the lanthanum yttrium platinum phosphide LaY₁₅Pt₁₆P₁₆ (Fmm2) was studied in DFT (r2SCAN), where its magnetic moment equals 0.00 μB per formula unit.

Ni3InGa2 (P6/mmm) was studied in DFT (r2SCAN), where its magnetic moment equals 0.00 μB per formula unit.

Within HSE12s, the Fe-Ru-Pt-Ni compound FeRuPt₄Ni₄ (P4mm) (remark: another spin order may be lower) is found to have a magnetic moment of 12.14 μB per formula unit.

Ge2SeS (R3m) was studied in r²SCAN+rVV10, where its magnetic moment equals 0.00 μB per formula unit.

Within vdW-DF-cx, the vanadium selenide VSe₂ (P3̄m1) (remark: not the ground state) is found to have a magnetic moment of 0.00 μB per formula unit.

the vanadium tin platinum telluride VSnPtTe₆ (Cm) was studied in DFT (LDA) (remark: another spin order may be lower), where its magnetic moment equals 1.69 μB per formula unit.

Within DFT (r2SCAN), the thorium iron germanide Th₃Fe₄Ge₄ (I4/mmm) is found to have a magnetic moment of 0.00 μB per formula unit.

the Ti-Co-Al compound TiCoAl (P6̄2m) was studied in DFT-PBEsol, where its magnetic moment equals 0.08 μB per formula unit.

MgCoTi(PO₄)₃ (R3c) was studied in r²SCAN+U, where its magnetic moment equals 0.00 μB per formula unit.

Within DFT-PBEsol, the Ti-W-Co compound TiWCo₄ (F4̄3m) is found to have a magnetic moment of 1.65 μB per formula unit.

Within DFT (r2SCAN), La4O4SeS2 (Amm2) is found to have a magnetic moment of 0.00 μB per formula unit.

Cu3Au-type NiPt₃ was studied in r²SCAN+rVV10 (remark: other calculations of this phase find no net moment), where its magnetic moment equals 1.83 μB per formula unit.

the palladium boride Pd₆B (C2/c) was studied in DFT (r2SCAN), where its magnetic moment equals 0.00 μB per formula unit.

Within DFT (r2SCAN), the silver telluride AgTe₃ (C2) is found to have a magnetic moment of 0.00 μB per formula unit.

La3Pt2CuAu3 (P-62m) was studied in DFT (r2SCAN), where its magnetic moment equals 0.00 μB per formula unit.

the Rb-Ba-Ca-Ag compound Rb₄BaCaAg₂ (P3m1) was studied in r²SCAN+rVV10, where its magnetic moment equals 0.00 μB per formula unit.

Within DFT (r2SCAN), Bi₂O₂Te (P3̄m1) is found to have a magnetic moment of 0.00 μB per formula unit.

Within r²SCAN+rVV10, LuAcCl6 (P42/m) is found to have a magnetic moment of 0.00 μB per formula unit.

Within r²SCAN+rVV10, TlNdS2 (Fd-3m) (remark: 4f moments left out) is found to have a magnetic moment of 0.00 μB per formula unit.

BiGeTe₃ (R3m) was studied in r²SCAN+rVV10, where its magnetic moment equals 0.00 μB per formula unit.

tetragonal BiFeO₃ was studied in DFT-PBE (remark: not the ground state), where its magnetic moment equals 5.00 μB per formula unit.

Within DFT (r2SCAN), pyrochlore La₂Ce₂O₇ is found to have a magnetic moment of 0.00 μB per formula unit.

Within DFT (r2SCAN), the potassium titanium oxide K₂Ti₄O₉ (P3̄c1) is found to have a magnetic moment of 0.00 μB per formula unit.

CaRuO3 (I4/mcm) was studied in DFT (r2SCAN), where its magnetic moment equals 2.00 μB per formula unit.

the cesium zinc telluride Cs₂ZnTe (Fm3̄m) was studied in r²SCAN+rVV10, where its magnetic moment equals 0.00 μB per formula unit.

the zirconium iron silicide ZrFe₄Si₂ (Pnnm) was studied in DFT (r2SCAN), where its magnetic moment equals 9.28 μB per formula unit.

rock-salt CaTe (Fm3̄m) was studied in hybrid DFT (HSE06), where its magnetic moment equals 0.00 μB per formula unit.

the lead indium oxide PbIn₂O₅ (Cmcm) was studied in DFT (r2SCAN), where its magnetic moment equals 0.00 μB per formula unit.

Within DFT (r2SCAN), SrFeAsO (P4/nmm) is found to have a magnetic moment of 0.00 μB per formula unit.

Within DFT-PBE, Nb3Ni20C6 (Fm-3m) is found to have a magnetic moment of 0.00 μB per formula unit.

Within DFT (r2SCAN), the lanthanum nickel scandium oxide La₂NiScO₆ (P2₁/c) (remark: the magnetic order is undecided) is found to have a magnetic moment of 0.00 μB per formula unit.

LuIrTe (F-43m) was studied in DFT-PBE, where its magnetic moment equals 0.00 μB per formula unit.